crystal	space group	case	observed	theory	remark	result
CsCl-type PdIn	-	-	-	the RPA on formation and cohesion (on r2SCAN's orbitals)	-	RPA cohesive energy 3.61 eV per atom
hexagonal Ti4ZnC2Sb	No. 187	-	-	r²SCAN	-	mass density 5.843 g/cm3; average distance from each atom to its closest neighbor 2.316 angstrom; lattice constant a 3.139 angstrom; lattice constant c 13.40 angstrom; ⟨d_NN⟩ (Zn site, 12-fold coordination) 2.996 angstrom
monoclinic BiNb3O9	No. 11	-	-	r²SCAN	-	electron density-of-states effective mass 2.3 m0; effective density of states for electrons at T = 300 K 8.6e+19 cm^-3; gap to the next-higher conduction band 0.02 eV; effective hole mass 2.2 m0; hole DOS effective mass 3.9 m0; valence band effective density of states N_v at 300 K 1.9e+20 cm^-3
Co2(SeO3)F2	Pnma	-	-	r2SCAN+U	-	mass density 4.82 g/cm3; decomposition energy ΔE_d (compound minus competing phases) -35 meV atom⁻¹
orthorhombic NbCrP	No. 62	neutral Cr vacancy (V_Cr), in the chromium-rich limit	-	r²SCAN	-	unrelaxed defect formation energy 1.08 eV; variation of the total magnetic moment -2.8 Bohr magnetons
rhombohedral Ac2SeF4	No. 166	-	-	r²SCAN	-	heat of formation -4.10 eV per atom
tetragonal tetratantalum hafnium pentacarbide(001) slab	No. 87	8.9 Å thick film	-	PET-OMat-S (machine-learned potential)	-	surface formation energy 1.24 J/m2
orthorhombic Sr2TaO3N	No. 71	-	-	r²SCAN	-	electron effective mass along b 0.16 m0; conduction-band effective mass along a 0.27 m0
orthorhombic zinc germanate	No. 36	-	Zn2GeO4 (R-3): refractive index 1.769 (at 589 nm, middle principal value)	r²SCAN	-	average electronic part of the relative permittivity 4.375; direction-averaged n(0) 2.092
triclinic BaSbH	No. 1	-	-	GGA-PBEsol	-	shear modulus (VRH average) 16.19 GPa; VRH Young's modulus 41.33 GPa; Hill-averaged Poisson ratio 0.276; polycrystalline longitudinal sound velocity 3.177 km/s; transverse sound velocity v_t of the polycrystalline aggregate 1.766 km/s
rhombohedral BaYSe2	No. 166	-	-	r2SCAN+rVV10	-	bulk resistivity times mean free path along the axis where the product is largest 21.3 ×10⁻¹⁶ Ω m²
cubic Bi4Mn6O19	No. 197	-	-	r2SCAN+U	-	atomic volume 11.2 Å³/atom
MgSc2Ge2	P4/mbm	+0.75% shear strain between [001] and [110]	-	r²SCAN	-	mean density of states in a window of roughly ±0.2 eV centred on E_F 0.282 states/eV per atom; E(ε) − E(0) 0.268 meV atom⁻¹; shear stress 0.600 GPa
CaPd2As2	P4/mmm	-	-	r²SCAN	-	spectral position of the reflectivity minimum 460 nm; reflectance at the dip 31 %
monoclinic Ba2Sr	No. 8	-	-	r²SCAN	-	electron population outside the atomic regions per formula unit 0.11
trigonal Sn4PtS10	No. 164	S-site Se (Se_S) (site 3 of 5), substituted fraction x = 1/30	-	r2SCAN+rVV10	-	substitutional energy 0.29 eV
monoclinic Bi3ScO6	No. 14	electron carriers	-	r2SCAN + spin-orbit coupling	-	maximum power factor per unit relaxation time (PF/τ) at 300 K 6.9 ×10¹⁰ W/(m K² s); maximum power factor per unit relaxation time (PF/τ) at 600 K 17 ×10¹⁰ W/(m K² s); maximum power factor per unit relaxation time (PF/τ) at 900 K 26 ×10¹⁰ W/(m K² s)
orthorhombic Ca3Cu4	No. 63	-	-	r²SCAN	-	reflectivity for light of wavelength 450 nm 55 %; reflectivity for light of wavelength 550 nm 69 %; reflectivity for light of wavelength 633 nm 72 %; reflectivity for light of wavelength 650 nm 73 %
trigonal Rb3TlCr2O8	No. 164	-	-	r²SCAN	-	calculated smallest direct gap 2.89 eV; calculated energy gap including spin-orbit interaction 2.79 eV
rhombohedral W2CoPtSi2	No. 166	-	-	r²SCAN	-	atomic volume 16.1 Å³/atom
monoclinic GaIn2BP4	No. 6	-	-	r²SCAN	-	wavenumber of the lowest-lying optical phonon at the Brillouin zone centre (negative if imaginary) 63.31 1/cm
orthorhombic RbNa(NH2)2	No. 62	-	-	r2SCAN+rVV10 shifted to the HSE06 gap	-	direct-transition absorption onset at α = 1 × 10⁴ cm⁻¹ 3.72 eV; calculated excess of the optical onset over the energy gap 0.16 eV; direct-transition absorption onset at α = 10 × 10⁴ cm⁻¹ 5.83 eV; direct optical absorption coefficient α at λ = 589 nm 0.00 per μm; ideal solar cell efficiency η (thickness L = 0.5 μm, direct absorption) 0.6 %
LaCoNiP2	I-4m2	-1% biaxial strain in the (001) plane	-	GGA-PBEsol	without LO-TO splitting	highest Γ-point phonon frequency 357 1/cm
orthorhombic BiCu3O2(SeO3)2Br	No. 59	-	-	r2SCAN+rVV10	-	modulus of the Cu atomic spin moment with SO coupling 0.67 Bohr magnetons; net spin moment with SOC 2.99 μB per formula unit